First-principles data

## FeRe3O12 (Fd-3)
r2SCAN+U results
unit cell volume: 5996 Å³
number of atoms in the cell: 256
volume per atom: 23.42 Å³